According to r²SCAN, LiAg₇ (Fm-3m) has a formation energy of -0.1 eV/atom. At the r²SCAN+rVV10 level, WOCl₃ (P4₂/n) shows a formation energy of -1.5 eV/atom. Experiment gives WOCl3 (phase not stated) a formation enthalpy of -694.1 kJ/mol (single crystal). At the r²SCAN level, HfNb₃GaC₃ (P3m1) shows a formation energy of -0.7 eV/atom. According to r²SCAN+U, Ni3Mn4F14 (C2/m) has a formation energy of -2.6 eV/atom.